Calculated properties

We ran r²SCAN+rVV10 on 1L MoSSe (S side down) in contact with Pt(110) and found that its unrelaxed interfacial cleavage energy is 1.669 J m-2, its interfacial spacing is 2.159 Å, its WF of the contact is 5.408 eV and its E<sub>vac</sub>(with sheet) − E<sub>vac</sub>(without sheet) is -1.008 eV.
We ran r²SCAN+rVV10 on 1L antimonene in contact with Zr(10-10) (remark: the sheet didn't stay whole) and found that its unrelaxed interfacial cleavage energy is 5.246 J m-2, its interfacial spacing is 1.244 Å, its WF of the contact is 3.699 eV and its E<sub>vac</sub>(with sheet) − E<sub>vac</sub>(without sheet) is 0.809 eV.
We ran r²SCAN+rVV10 on 1L SnS in contact with Ta(100) (remark: the sheet didn't stay whole) and found that its unrelaxed interfacial cleavage energy is 4.950 J m-2, its interfacial spacing is 1.877 Å, its WF of the contact is 3.953 eV and its E<sub>vac</sub>(with sheet) − E<sub>vac</sub>(without sheet) is 0.533 eV.
When 1L α-In<sub>2</sub>Se<sub>3</sub> (tetrahedral In down) in contact with TiS<sub>2</sub> is calculated with r²SCAN+rVV10, the unrelaxed interfacial cleavage energy is 0.244 J m-2, the interfacial spacing is 3.319 Å, the WF of the contact is 5.917 eV and the E<sub>vac</sub>(with sheet) − E<sub>vac</sub>(without sheet) is 0.729 eV.
When 1L GeS in contact with RuO<sub>2</sub>(110) is calculated with r²SCAN+rVV10 (remark: the sheet didn't stay whole), the unrelaxed interfacial cleavage energy is 1.831 J m-2, the interfacial spacing is 1.607 Å, the WF of the contact is 5.475 eV and the E<sub>vac</sub>(with sheet) − E<sub>vac</sub>(without sheet) is -0.766 eV.
We ran r²SCAN+rVV10 on 1L ZrNCl in contact with Rh(111) and found that its unrelaxed interfacial cleavage energy is 0.474 J m-2, its interfacial spacing is 2.84 Å, its WF of the contact is 5.21 eV and its E<sub>vac</sub>(with sheet) − E<sub>vac</sub>(without sheet) is -0.467 eV.
We ran r²SCAN+rVV10 on monolayer GaS on RuAl(110) and found that its unrelaxed interfacial cleavage energy is 1.33 J m-2, its interfacial spacing is 2.35 Å, its WF of the contact is 4.84 eV and its E<sub>vac</sub>(with sheet) − E<sub>vac</sub>(without sheet) is -0.435 eV.
When 1L BiOI in contact with Pt(111) is calculated with r²SCAN+rVV10, the unrelaxed interfacial cleavage energy is 0.623 J m-2, the interfacial spacing is 2.76 Å, the WF of the contact is 5.83 eV and the E<sub>vac</sub>(with sheet) − E<sub>vac</sub>(without sheet) is -1.17 eV.